formula, space group, functional, constant-volume heat capacity at 50 K [J/(mol K)], constant-volume heat capacity at 100 K [J/(mol K)], constant-volume heat capacity at 200 K [J/(mol K)], constant-volume heat capacity at 298 K [J/(mol K)], constant-volume heat capacity at 600 K [J/(mol K)], constant-volume heat capacity at 1000 K [J/(mol K)]
monoclinic Ca5SrO6, C2/m, r2SCAN, 24, 106, 214, 254, 287, 295
orthorhombic Co2O3, Pbca, r2SCAN+U, 2.5, 16.0, 53.0, 79.5, 110.0, 119.0
BaMg3(CO3)4, R32, r2SCAN, 46, 134, 246, 308, 410, 460
tetragonal CuPS3, P42/mnm, r2SCAN, 29.0, 59.0, 92.5, 107.0, 119.5, 123.0